Simulation summary

- monoclinic CsRbHfF$_{4}$Br$_{2}$ [Cm], SL with (m, n) = (1, 1): PET-MAD-S 1.6+D3(BJ) (machine-learned potential) (remark: doubtful: it relaxed to a cell whose proportions differ from the given one's by over 8%) compression modulus 17 GPa
- triclinic Bi$_{2}$AuPuO$_{8}$ [P$\bar{1}$]: DFT-r2SCAN cell volume per atom 15 Å³/atom
- cubic HfRhCuGa [F$\bar{4}$3m]: DFT-r2SCAN Drude plasma frequency 4.54 eV, √⟨v_F²⟩ 4.71 ×10⁵ m/s, ρ$_{0λ}$ product 11.4 ×10⁻¹⁶ Ω m²
- tetragonal Ba$_{2}$SrPd$_{2}$ [P4/mbm]: DFT-r2SCAN compression modulus 30 GPa
- monoclinic C$_{5}$H$_{3}$N$_{2}$S$_{2}$ [P2$_{1}$]: DFT-HSE06 calculated smallest valence-to-conduction band separation at the same k-point 1.60 eV
- monoclinic Mn$_{2}$TiTe$_{4}$ [C2/m]: DFT-r2SCAN average Bader charge of Mn 0.98 e, average Bader charge of Ti 1.43 e, average Bader charge of Te -0.85 e
- HfMo3 [Immm]: DFT-r2SCAN compression modulus 215 GPa
- orthorhombic Fe$_{5}$NiPt$_{2}$ [Pbam]: DFT-r2SCAN density of states at the Fermi level 0.76 per eV per atom
- BaMg2S3 [Immm]: DFT-PBEsol heat of formation -1.7 eV/atom
- trigonal CsCaTmCl$_{6}$ [P312]: r2SCAN+rVV10 electron effective mass in the ab plane 3.1 m0, m$_{e}$*[001] 6.8 m0
- CsBaVO4 [P212121, orthorhombic]: DFT-r2SCAN density ρ 4.96 g/cc, energy above the convex hull of competing phases -16 meV/atom, cohesion energy 5.54 eV/atom
- orthorhombic InCrS$_{3}$ [Cmc2$_{1}$], ultrathin sheet, thickness of 2 layers: r2SCAN+rVV10 highest spin moment of any atom 2.930 μB
- tetragonal Zr$_{2}$WNi [P4/mmm]: DFT-r2SCAN cell volume per atom 18 Å³/atom
- hexagonal WCo$_{7}$(10$\bar{1}$0) slab [P$\bar{6}$m2], 2 Co termination above 2 Co and 2 Co: DFT-r2SCAN work function Φ 4.7 eV
- Ca2Ag6In [P-3m1]: DFT-r2SCAN luminous transmittance T$_{lum}$ for a 10 nm thin film 36 %, width of the hyperbolic region 0.00 eV, average imaginary part of the interband relative permittivity (800–2500 nm) 52
- triclinic AgClF$_{2}$ [P$\bar{1}$]: r2SCAN+rVV10 V$_{zz}$(Ag) -13.7 ×10²¹ V/m², asymmetry parameter of the electric field gradient at Ag 0.74, V$_{zz}$(Cl) 55.0 ×10²¹ V/m², asymmetry parameter of the electric field gradient at Cl 0.03, magnitude of C$_{Q}$(Cl) 109 MHz, highest pure quadrupole resonance frequency of chlorine 54.3 MHz
- trigonal NiTe$_{2}$(0001) on top of orthorhombic MoO$_{3}$(100): r2SCAN+rVV10 (remark: this method failed a lab check: work of separation) work of separation 0.318 J m-2
- tetragonal Tl$_{2}$PdCl$_{4}$ [P4/mmm]: r2SCAN+rVV10 electron effective mass in the ab plane 0.68 m0, m$_{e}$*[001] 3.8 m0
- tetragonal La$_{2}$Rh$_{2}$Sb [P4/mbm]: DFT-r2SCAN cell volume per atom 23 Å³/atom
- Ir8W7Se36 [P3], no spin: r2SCAN+rVV10 heat of formation -0.4 eV/atom
- tetragonal Ti$_{4}$GaSi$_{7}$ [I$\bar{4}$m2]: DFT-r2SCAN average Bader charge of Ti 1.26 e, average Bader charge of Ga -0.18 e, average Bader charge of Si -0.69 e
- rhombohedral Ba$_{2}$CdCu [R3m]: MACE-MPA-0 (machine-learned potential) (remark: without LO-TO splitting) ω$_{max}$(Γ) 113 cm⁻¹
- rhombohedral Zn$_{5}$Se$_{4}$S [R3m], fluorine-on-sulfur substitution (F$_{S}$): DFT-HSE06 (+/−) transition level above the valence band 2.08 eV, (+/−) transition level below the conduction band 0.38 eV
- trigonal Sc$_{9}$Sn$_{3}$N$_{2}$ [P$\bar{3}$m1]: DFT-r2SCAN magnetic polarization J 0.17 T, spin polarization of the density of states at the Fermi level -4 %
- tetragonal tungsten digermanide [I4/mmm]: DFT-r2SCAN resistivity ρ$_{a}$ at T = 300 K 33 μΩ cm, resistivity ρ$_{c}$ at T = 300 K 20 μΩ cm
- cubic Sr$_{6}$Bi$_{2}$ON [Fm$\bar{3}$m]: r2SCAN+rVV10 σ$_{abs}$/V for a small spherical nanoparticle in water at λ = 400–700 nm 5.3 μm²/μm³, σ$_{abs}$/V for a small spherical nanoparticle in water at λ = 700–1350 nm 15 μm²/μm³
- tetragonal In$_{2}$AsP [P$\bar{4}$m2]: the RPA on the bulk modulus (on r2SCAN's orbitals) B$_{0}$ (RPA) 65.1 GPa
- trigonal lithium hexafluorobismuthate [P312]: GW (G₀W₀@r2SCAN) calculated E$_{g}$^dir 6.768 eV
- La6P2Te3S [C2/m]: r2SCAN+rVV10 closest La–P contact distance 2.95 Å, closest La–S contact distance 2.97 Å, closest La–Te contact distance 3.26 Å
- tetragonal MgGa$_{2}$SiAs$_{4}$ [I$\bar{4}$2m], n-type carriers: r2SCAN + spin-orbit coupling Seebeck coefficient (1e+18 cm⁻³ doping, 600 K) -432 μV K⁻¹, Seebeck coefficient (1e+19 cm⁻³ doping, 600 K) -244 μV K⁻¹, Seebeck coefficient (1e+20 cm⁻³ doping, 600 K) -98 μV K⁻¹
- Pd5CuAl2 [Pbam]: DFT-r2SCAN cell volume per atom 14 Å³/atom
- CaNiCuSi2 [I-4m2]: DFT-r2SCAN ε″ (interband, 0.5 eV) 42, ε″ (interband, 0.75 eV) 23, ε″ (interband, 1 eV) 24, ε″ (interband, 1.25 eV) 15, ε″ (interband, 1.5 eV) 12, ε″ (interband, 2 eV) 6.7